Task: estimate the r²SCAN result for K₂SrCu₃F₁₂ in R3̄m, No. 166.
Answer: g(E_F) 0.22 per eV per atom

Q: What does r²SCAN give for SrCeZn₄ in Imm2, No. 44?
A: The n(Ce 5d) per atom summed over filled states is 3.0, the mean energy of the filled cerium 5d states measured from the Fermi level is -1.76 eV, the n(Ce 4f) per atom summed over filled states is 1.2, the mean energy of the filled cerium 4f states measured from the Fermi level is -0.36 eV, the n(Zn 3d) per atom summed over filled states is 10 and the mean energy of the filled zinc 3d states measured from the Fermi level is -7.23 eV.

Q: What does DD-RSH-CAM give for the oxygen vacancy in orthorhombic LaScO₃ in Pnma, No. 62 (Wyckoff position 4c at (0.47, 0.25, 0.6)) (remark: further charges may be stable)?
A: The transition level ε(+2/+1) measured from the VBM is 3.86 eV, the transition level ε(+2/+1) measured down from the CBM is 3.36 eV, the transition level ε(+1/0) measured from the VBM is 4.88 eV and the transition level ε(+1/0) measured down from the CBM is 2.34 eV.

Task: estimate the r²SCAN result for AgIn₅Ga in C2/c, No. 15.
Answer: n(Ga 4s) per atom summed over filled states 1.3, mean energy of the filled gallium 4s states measured from the Fermi level -5.66 eV, n(Ga 4p) per atom summed over filled states 2.0 and mean energy of the filled gallium 4p states measured from the Fermi level -3.42 eV

Task: estimate the r²SCAN result for Lu₂ZrO₅ in Cmcm, No. 63 (at T = 300 K).
Answer: a-axis κ_ph within one 100 nm crystallite 7.7 W m-1 K-1, κ_L ∥ b (within one 100 nm grain) 4.4 W m-1 K-1 and lattice thermal conductivity along the c axis within a single 100 nm grain 7.0 W m-1 K-1

Task: estimate the r²SCAN result for TlPbIrO₄ in Imma, No. 74.
Answer: electric field gradient V_zz at Tl -17.8 ×10²¹ V/m², quadrupole asymmetry parameter for thallium 0.94, electric field gradient V_zz at Pb -30.9 ×10²¹ V/m² and quadrupole asymmetry parameter for lead 0.27

Task: estimate the r2SCAN+rVV10 result for Fm-3m Al(100) on I4/mcm W2B(001).
Answer: work of separation W_sep 4.59 J/m2, shortest film–substrate distance 2.61 Å and CPD -0.855 eV

Task: estimate the r²SCAN result for Ca₂AgSi in P2₁/m, No. 11.
Answer: mean net atomic charge of Ca from Bader analysis 1.36 e, mean net atomic charge of Ag from Bader analysis -1.16 e and mean net atomic charge of Si from Bader analysis -1.57 e

Task: estimate the r²SCAN result for ReRh2 in Cmcm (+2% biaxial strain in the (010) plane).
Answer: lowest optical-branch frequency at the BZ center (negative for an imaginary mode) 100.6 cm^-1

Q: What does r²SCAN give for RuRhIn₂ in P4/mmm, No. 123?
A: The 450 nm reflectance is 43 %, the 550 nm reflectance is 47 %, the 633 nm reflectance is 49 % and the 650 nm reflectance is 51 %.

Q: What does PBEsol give for a (001) slab of ScNbGe in I4/mmm, No. 139 (slab thickness = 22.2 Å)?
A: The surface energy per unit area is 1.10 J/m2.

Task: estimate the r2SCAN+rVV10 result for P6₃/mmc Li₃As (0001) covered by Pnma GeS (100).
Answer: work of separation W_sep 0.504 J/m2, shortest film–substrate distance 2.44 Å and dipole-induced potential shift at the interface 0.851 eV

Q: What does r²SCAN give for Cd₃Hg₃Se₂Te₄ in Cm, No. 8 (+1.2% strain applied along the [010] axis)?
A: The lowest optical-branch frequency at the BZ center (negative for an imaginary mode) is 18.34 cm^-1.

Q: What does BEEF-vdW give for NbNiTe₅ in Cmcm, No. 63?
A: The electronic DOS in a window of about ±0.4 eV centered on the Fermi energy is 0.361 states/eV per atom.

Task: estimate the r²SCAN result for Ti₆ZnSn in Pm3̄, No. 200.
Answer: ρ(300 K) 86.2 micro-ohm cm

Task: estimate the PBEsol result for SrTiF₆ in Fm3̄m, No. 225 (remark: doubtful).
Answer: direction-averaged hole mass m_h (harmonic mean) 6.243 m_e

Q: What does PET-OMat-S (machine-learned potential) give for Ga₂CO in P4̄m2, No. 115 (remark: without LO-TO splitting)?
A: The ω_max(Γ) is 698 cm^-1.

Q: What does PBEsol give for CsRb2Br3F6 in C2/m?
A: The density is 3.226 g cm⁻³, the mean NN distance is 2.200 Å, the length of lattice vector a is 8.082 Å, the cell parameter along the b axis is 13.99 Å, the unit-cell parameter c is 6.556 Å and the β angle of the conventional unit cell is 114.1 degrees.

Q: What does r2SCAN with HSE06 band edges give for silicon incorporated on the boron sublattice in beta-KBH₄?
A: The ZPL energy for hole capture by the 0 charge state is 5.13 eV, the Franck–Condon relaxation energy on hole trapping by the 0 charge state is 2.41 eV, the mean energy of the phonons coupled to hole capture by a centre of charge 0 is 100 meV, the lower bound to the Huang-Rhys S factor for hole capture at a centre in charge state 0 is 24.1, the classical activation barrier to radiationless hole capture at a centre of charge 0 is 0.77 eV and the E_em (radiative h⁺ capture, initial charge 0) is 2.72 eV.

Task: estimate the the Bethe-Salpeter equation (on r2SCAN's bands) result for BaTaVO₆ in Pmc2₁, No. 26.
Answer: lowest singlet exciton binding energy from the Bethe–Salpeter equation 0.846 eV, energy offset ΔE of the lowest optically bright exciton from the lowest singlet state 10 meV, E(first non-dark singlet) − E(S_1) 10 meV, total oscillator strength of the lowest bright exciton 2.12 per nm³, oscillator strength of the first bright exciton along its strongest polarization direction 6.4 per nm³ and ΔE_ST 168.5 meV

Q: What does r2SCAN+U+rVV10 give for C₂H₆NiO₆ in P2₁/c, No. 14?
A: The energy above the convex hull is 80 meV per atom and the density is 2.29 g cm⁻³.

Task: estimate the r²SCAN result for Sr₃Mg₂Au₄ in C2/m, No. 12.
Answer: optical absorption per unit volume of a small spherical particle in water between 400 and 700 nm 38 μm²/μm³ and optical absorption per unit volume of a small spherical particle in water between 700 and 1350 nm 5.9 μm²/μm³

Task: estimate the HSE06+SOC result for the AlAs/InP heterojunction, (110) orientation, at the in-plane lattice constant of GaP₀.₃₇₅Sb₀.₆₂₅.
Answer: conduction band offset E_c(InP) − E_c(AlAs) -0.450 eV, valence band offset E_v(AlAs) − E_v(InP) 0.019 eV, calculated band gap of AlAs 1.835 eV and calculated band gap of InP 1.404 eV

Q: What does r²SCAN give for CdThMo3O12 in P63/m?
A: The n(Mo 4d) per atom summed over filled states is 3.4, the centroid of the occupied Mo 4d PDOS (E_VBM = 0) is -3.53 eV, the n(O 2p) per atom summed over filled states is 4.7 and the centroid of the occupied O 2p PDOS (E_VBM = 0) is -1.87 eV.